Compound & Symmetry & Functional & Remark & Result \\
\hline
orthorhombic CoAgInSb & Pmn2$_{1}$ & DFT (PBE) & another spin order may be lower & total magnetic moment 0.57 μB per formula unit \\
hexagonal Ni$_{2}$Mo$_{3}$O$_{8}$ & P6$_{3}$mc & vdW-DF3-opt2 & - & magnetic moment 0.00 μB/formula unit \\
orthorhombic MnNi$_{5}$ & Cmmm & DFT-LDA & - & magnetic moment per formula unit 5.63 μB \\
orthorhombic LaLu$_{3}$O$_{6}$ & Pmc2$_{1}$ & r2SCAN meta-GGA & - & magnetic moment 0.00 μB per formula unit \\
PtSBr & C2/m & r2SCAN+rVV10 & - & total magnetization per formula unit 0.00 Bohr magnetons \\
rhombohedral Sc$_{3}$AlTe$_{6}$ & R3 & r2SCAN meta-GGA & - & magnetic moment 0.00 μB per formula unit \\
2H-niobium diselenide & - & optB86b-vdW & - & total magnetic moment per formula unit 0.00 μB \\
La4Hf3O12 & R-3 & r2SCAN meta-GGA & - & total spin moment 0.00 μB per formula unit \\